DFT results

cubic EuPb3 [Pm-3m, no. 221] by r2SCAN+U → Curie–Weiss θ -97 K, spin wave (SW) bandwidth W_SW 4.4 meV, maximum magnon velocity 3.3 km/s [experimental value: Curie-Weiss temperature = -57 K]